Calculated properties

At the r2SCAN+rVV10 with HSE06 band edges level, the rubidium sulfide (111) [Fm3̄m]/strontium titanate (100) [Pm3̄m] interface, coincidence cell 2 shows a valence offset (film less substrate) of 1.61 eV and a conduction offset (film less substrate) of 1.23 eV.